Simulation summary

Q: What does r2SCAN+rVV10 shifted to the HSE06 gap give for C18H20CuN6O10 [#2]?
A: The direct-transition absorption onset at α = 1 × 10⁴ cm⁻¹ is 4.09 eV, the calculated energy difference ΔE (absorption onset minus band gap) is 0.50 eV, the direct-transition absorption onset at α = 10 × 10⁴ cm⁻¹ is 4.53 eV, the α at 589 nm (direct transitions only) is 0.00 per μm and the theoretical maximum power conversion efficiency of a 0.5 μm thick solar cell from direct absorption is 0.2 %.

Q: What does r2SCAN and HSE06 give for Ba2AgF8 [Immm]?
A: The static dielectric constant is 7.8.

Task: estimate the r²SCAN result for NiPd6Sb [#12].
Answer: electric field gradient V_zz at Ni -7.75 ×10²¹ V/m², EFG asymmetry (Ni) 0.07, absolute value of the nuclear quadrupole coupling constant of nickel 30.4 MHz, Ni NQR frequency ν_NQR (highest line) 15.2 MHz, electric field gradient V_zz at Sb -7.43 ×10²¹ V/m² and EFG asymmetry (Sb) 0.05

Q: What does r²SCAN give for ordered Sc2Se0.5S2.5 [#12]?
A: The static dielectric constant is 19.0.

Task: estimate the r²SCAN result for the (103) surface of Ge2Pd2Y [#139] (Pd-terminated, with Ge beneath).
Answer: isotropic part of the surface stress tensor (positive for tension) 1.5 N/m

Q: What does WC give for Cu8Ga [#139]?
A: The average DOS within approximately ±0.2 eV of the Fermi level is 0.322 states/eV per atom.

Task: estimate the r2SCAN+U result for Ni2O6WZn [#146] (remark: without LO-TO splitting).
Answer: maximum zone-center phonon frequency (no LO-TO splitting) 811 cm⁻¹

Q: What does HSE12+SOC give for the (10-10) surface of BiCaCu [#186] (4.0 Å film) (remark: doubtful: this k-mesh is coarse for a metal)?
A: The surface electron affinity χ is 2.99 eV.

Task: estimate the r2SCAN+rVV10 result for MnGeSe4 [P2/m].
Answer: volume 22.1 Å3/atom

Task: estimate the r²SCAN result for Mg2NbPd3 [#123].
Answer: Mg–Pd nearest-neighbor distance 2.73 Å and Nb–Pd nearest-neighbor distance 2.83 Å

Q: What does r²SCAN give for Ba2NbF8 [Cm]?
A: The absolute value of the nuclear quadrupole coupling constant of niobium is 131 MHz and the Nb NQR frequency ν_NQR (highest line) is 20.6 MHz.

Task: estimate the HSE result for Cs2NaCrH6 [P-3m1].
Answer: calculated band gap 4.82 eV

Q: What does r2SCAN+rVV10 give for a-TeO2–Li2O–Nb2O5 (80 mol% TeO2, 5 mol% Li2O, 15 mol% Nb2O5) (remark: a learned potential made the glass)?
A: The dens. is 5.10 g/cc.

Task: estimate the r²SCAN result for GaGeHSr [#156] (remark: signs depend on the cell's orientation).
Answer: ionic contribution to the Pockels coefficient r33 1.51 pm/V, ionic contribution to the Pockels coefficient r13 -0.25 pm/V, ionic contribution to the Pockels coefficient r51 0.52 pm/V and ionic contribution to the Pockels coefficient r22 0.95 pm/V

Q: What does r²SCAN give for Al8Mn4U [#139]?
A: The 6d-projected local density of states at the Fermi level per eV per uranium atom is 0.43, the 5f-projected local density of states at the Fermi level per eV per uranium atom is 0.95, the 3d-projected local density of states at the Fermi level per eV per manganese atom is 0.61 and the 3p-projected local density of states at the Fermi level per eV per aluminum atom is 0.16.

Task: estimate the BEEF-vdW result for the (10-10) surface of AlCuLu [#189] (6.0 Å film) (remark: doubtful).
Answer: average DOS within approximately ±0.2 eV of the Fermi level 0.947 states/eV per atom

Q: What does rev-vdW-DF2 give for Bi2Ca5O5 [#123]?
A: The volume is 17.5 Å3/atom.

Q: What does r2SCAN with HSE06 band edges give for an O atom occupying a N lattice site in CCa4N4 [#62] (site 4c at 0.5 0.25 0.62, in the growth that favours it most)?
A: The E_f(q = +1, E_F = E_VBM) is -1.37 eV.

Task: estimate the HSE result for AuBr4Cl2Cs2Cu [#139] (-3% uniaxial strain along [100]) (remark: doubtful).
Answer: reciprocal of the direction-averaged inverse hole effective mass 0.444 m_0

Task: estimate the r2SCAN+rVV10 with HSE06 band edges result for a Si atom occupying an Al lattice site in chalcopyrite lithium aluminum telluride (in the growth that favours it most).
Answer: E_f(q = +1, E_F = E_VBM) -0.64 eV, E_f(q = 0, E_F = E_VBM) 1.25 eV, E_f(q = -1, E_F = E_VBM) 3.33 eV, E_f(q = -2, E_F = E_VBM) 6.64 eV and E_f(q = -3, E_F = E_VBM) 10.09 eV

Task: estimate the r²SCAN result for Ag3PdSn4Sr2 [#115].
Answer: absolute value of the nuclear quadrupole coupling constant of palladium 22.3 MHz and Pd NQR frequency ν_NQR (highest line) 6.70 MHz

Q: What does r²SCAN give for Al5CoY [#123]?
A: The bare Drude plasma energy is 4.48 eV, the unscreened plasma energy (minimum over polarisation directions) is 2.91 eV, the lowest bulk plasmon energy is 15.79 eV, the total solar absorptance of an opaque surface is 46 %, the visible light transmission (VLT) through a 10 nm film is 23 % and the hyperbolic spectral bandwidth Δ(ħω) is 0.00 eV.

Q: What does the RPA on formation and cohesion (on r2SCAN's orbitals) give for Al3Fe4 [#139]?
A: The RPA atomization energy per atom is 3.97 eV per atom and the RPA formation energy is -0.18 eV per atom.

Q: What does r2SCAN, with independent particles give for Fe7Mn6 [#139]?
A: The imaginary refractive index k of the film at 193 nm is 1.69 and the film refractive index at 193 nm is 1.07.